First-principles data

Q: What does r2SCAN meta-GGA give for HfPdGa (P-62c)?
A: The cell volume V is 306.7 Å³ and the number of formula units Z is 6.

Task: estimate the r2SCAN meta-GGA result for NaZn13-type Cu13La.
Answer: volume of the conventional unit cell 1508 Å³ and number of atoms in the cell 112

Task: estimate the r2SCAN meta-GGA result for orthorhombic Zr6N2H (Pnnm).
Answer: volume of the unit cell (18 atoms) 293.4 Å³ and volume per atom 16.30 Å³

Q: What does AM05 give for tetragonal Zn3PdSr (I4mm)?
A: The volume of the unit cell is 197.0 Å³ and the number of atoms in the cell is 10.

Task: estimate the r2SCAN meta-GGA result for cubic Ag (Fm-3m).
Answer: volume of the unit cell 69.45 Å³, number of atoms in the cell 4 and volume per atom 17.36 Å³

Task: estimate the r2SCAN meta-GGA result for trigonal SnPtHf6 (P-3).
Answer: cell volume 490.0 Å³ and number of atoms in the cell 24

Task: estimate the r2SCAN meta-GGA result for hexagonal AlPtY (P-62m).
Answer: volume of the conventional unit cell (9 atoms) 176.8 Å³

Task: estimate the r2SCAN+SOC result for hexagonal WHfCS (P-6m2).
Answer: unit cell volume (8 atoms) 111.1 Å³